Computed values

Calculations on Y3Zn4In2 (space group C2/m) with r2SCAN yield an energy above hull of 33 meV/atom, a cohesive energy of 3.07 eV/atom, a states at Fermi level of 0.54 per eV per atom, an unenhanced Sommerfeld coefficient of 11.52 mJ/(mol K²) and a density of 6.44 g/cm³.
Calculations on lithium propionate (C₃H₅LiO₂) (space group P2₁/c, #14) with r2SCAN+rVV10 yield an isochoric heat capacity (50 K) of 25 J/(mol K), an isochoric heat capacity (100 K) of 52 J/(mol K), an isochoric heat capacity (200 K) of 86 J/(mol K), an isochoric heat capacity (298 K) of 112 J/(mol K), an isochoric heat capacity (600 K) of 173 J/(mol K) and an isochoric heat capacity (1000 K) of 214 J/(mol K).
With r2SCAN, we obtain for LaOBr (space group P4/nmm) a vibrational entropy (50 K) of 12.3 J/(mol K), a vibrational entropy (100 K) of 36.0 J/(mol K), a vibrational entropy (200 K) of 72.9 J/(mol K), a vibrational entropy (298 K) of 98.7 J/(mol K), a vibrational entropy (600 K) of 147.9 J/(mol K) and a vibrational entropy (1000 K) of 185.7 J/(mol K).
With PBEsol+DMFT, we obtain for the layered perovskite distrontium ruthenate (100) surface (Sr2RuO4) (t_film = 3.8 Å) an electronic heat capacity coefficient γ of 96.67 mJ/(mol K²).
With PET-MAD, harmonic, at constant volume, on a structure that the potential relaxed and DFT didn't, we obtain for Al3 La1 Te6 (space group C2/c, #15) a harmonic heat capacity at 298 K by a learned potential of 235 J/(mol K).
Calculations on Ir1 Pd2 Y3 (space group Cmmm, #65) with r2SCAN yield an energy above hull of 18 meV/atom, a cohesive energy of 5.52 eV/atom, a states at Fermi level of 0.51 per eV per atom, an unenhanced Sommerfeld coefficient of 7.20 mJ/(mol K²), a density of 8.90 g/cm³ and a formation energy with spin-orbit coupling of -0.894 eV/atom.
With r2SCAN+rVV10, we obtain for tungsten sulfoselenide (WSeS) (space group P6̄m2, #187) a volume at 300 K of 19.49 Å³/atom, a density at 300 K of 8.38 g/cm³, a static bulk modulus of 40 GPa, a bulk modulus at 0 K of 39 GPa, a bulk modulus at 300 K of 37 GPa and a heat capacity at constant pressure at 300 K of 66.6 J/(mol K).
With r2SCAN, we obtain for Bi1 Ga2 Sc5 (space group I4/mcm, #140) an energy above hull of 2 meV/atom, a cohesive energy of 4.16 eV/atom, a states at Fermi level of 0.85 per eV per atom, an unenhanced Sommerfeld coefficient of 15.92 mJ/(mol K²), a density of 5.41 g/cm³ and a formation energy with spin-orbit coupling of -0.635 eV/atom.
Calculations on Ag1 Co2 In4 Ti4 (space group P2/m, #10) ((001) in-plane biaxial strain of -2.4%) with PBEsol+DMFT yield an electronic heat capacity coefficient γ of 21.98 mJ/(mol K²).
Calculations on BaCuSi2P3 (space group P21/m) with r2SCAN yield an isochoric heat capacity (50 K) of 44.8 J/(mol K), an isochoric heat capacity (100 K) of 85.4 J/(mol K), an isochoric heat capacity (200 K) of 132.3 J/(mol K), an isochoric heat capacity (298 K) of 151.9 J/(mol K), an isochoric heat capacity (600 K) of 168.0 J/(mol K) and an isochoric heat capacity (1000 K) of 172.2 J/(mol K).
With r2SCAN, we obtain for Fe1 Ni1 P2 Sr1 (space group I4̄m2, #119) an energy above hull of 0.0 meV/atom, a cohesive energy of 4.43 eV/atom, a states at Fermi level of 0.39 per eV per atom, an unenhanced Sommerfeld coefficient of 4.55 mJ/(mol K²) and a density of 5.11 g/cm³.
Calculations on Ca1 Ge1 O5 Si1 (space group C2/c, #15) with r2SCAN yield a vibrational entropy (50 K) of 4.0 J/(mol K), a vibrational entropy (100 K) of 21.6 J/(mol K), a vibrational entropy (200 K) of 71.2 J/(mol K), a vibrational entropy (298 K) of 119.2 J/(mol K), a vibrational entropy (600 K) of 229.6 J/(mol K) and a vibrational entropy (1000 K) of 324.0 J/(mol K).
With r2SCAN+rVV10, we obtain for At5 Ba5 Ga1 (space group C2/m, #12) an energy above hull of 21 meV/atom, a states at Fermi level of 0.12 per eV per atom, an unenhanced Sommerfeld coefficient of 3.0 mJ/(mol K²), a density of 5.48 g/cm³ and a formation energy with spin-orbit coupling of -1.252 eV/atom.
Calculations on Ta2CoP (space group Amm2) with r2SCAN yield an energy above hull of 92 meV/atom, a cohesive energy of 6.61 eV/atom, a states at Fermi level of 0.80 per eV per atom, an unenhanced Sommerfeld coefficient of 7.52 mJ/(mol K²), a density of 13.2 g/cm³ and a formation energy with spin-orbit coupling of -0.604 eV/atom.
Calculations on Ca1 F8 Na2 Tl1 (space group Pmmm, #47) with r2SCAN yield an energy above hull of 57 meV/atom, a cohesive energy of 3.81 eV/atom, a states at Fermi level of 0.34 per eV per atom, an unenhanced Sommerfeld coefficient of 9.5 mJ/(mol K²), a density of 4.69 g/cm³ and a formation energy with spin-orbit coupling of -2.685 eV/atom.
With r2SCAN, we obtain for ErPdTl (space group P-62m) (remark: 4f levels left out) an energy above hull of 0.0 meV/atom, a states at Fermi level of 0.72 per eV per atom, an unenhanced Sommerfeld coefficient of 5.10 mJ/(mol K²), a density of 12.31 g/cm³ and a formation energy with spin-orbit coupling of -0.749 eV/atom.
Calculations on In3 Sm2 Te6 Y1 (space group C2/m, #12) with r2SCAN+rVV10 (remark: 4f levels left out) yield an energy above hull of 27 meV/atom, a states at Fermi level of 0.019 per eV per atom, an unenhanced Sommerfeld coefficient of 0.6 mJ/(mol K²), a density of 6.14 g/cm³ and a formation energy with spin-orbit coupling of -1.136 eV/atom.
Calculations on Hf2 N1 Pt1 V1 (space group P4/mmm, #123) with r2SCAN yield an energy above hull of 53 meV/atom, a cohesive energy of 6.83 eV/atom, a states at Fermi level of 0.16 per eV per atom, an unenhanced Sommerfeld coefficient of 1.90 mJ/(mol K²), a density of 13.49 g/cm³ and a formation energy with spin-orbit coupling of -1.256 eV/atom.
Calculations on Be1 Cu1 Hg1 S3 (space group Imm2, #44) with PBEsol+DMFT yield an electronic heat capacity coefficient γ of 5.508 mJ/(mol K²).
With r2SCAN, we obtain for potassium barium phosphate (KBaPO₄) (space group Pnma, #62) a vibrational entropy (50 K) of 17.5 J/(mol K), a vibrational entropy (100 K) of 56.7 J/(mol K), a vibrational entropy (200 K) of 120.4 J/(mol K), a vibrational entropy (298 K) of 168.0 J/(mol K), a vibrational entropy (600 K) of 268.1 J/(mol K) and a vibrational entropy (1000 K) of 351.4 J/(mol K).
Calculations on Br1 Cu6 O8 Y1 (space group Fm3̄m, #225) with r2SCAN yield a vibrational entropy (50 K) of 27 J/(mol K), a vibrational entropy (100 K) of 91 J/(mol K), a vibrational entropy (200 K) of 224 J/(mol K), a vibrational entropy (298 K) of 339 J/(mol K), a vibrational entropy (600 K) of 584 J/(mol K) and a vibrational entropy (1000 K) of 779 J/(mol K).
With r2SCAN, we obtain for Fe2 Mo1 Pt9 (space group P4/mmm, #123) an energy above hull of 25 meV/atom, a cohesive energy of 5.79 eV/atom, a states at Fermi level of 0.68 per eV per atom, an unenhanced Sommerfeld coefficient of 19.3 mJ/(mol K²), a density of 18.26 g/cm³ and a formation energy with spin-orbit coupling of -0.264 eV/atom.
Calculations on V6Cr2Ga (space group C2/m) with r2SCAN yield an energy above hull of 96 meV/atom, a cohesive energy of 4.24 eV/atom, a states at Fermi level of 0.88 per eV per atom, an unenhanced Sommerfeld coefficient of 18.63 mJ/(mol K²) and a density of 6.64 g/cm³.
With r2SCAN, we obtain for scandium selenite (Sc₂(SeO₃)₃) (space group P6₃/m, #176) a vibrational entropy (50 K) of 32 J/(mol K), a vibrational entropy (100 K) of 92 J/(mol K), a vibrational entropy (200 K) of 209 J/(mol K), a vibrational entropy (298 K) of 304 J/(mol K), a vibrational entropy (600 K) of 510 J/(mol K) and a vibrational entropy (1000 K) of 679 J/(mol K).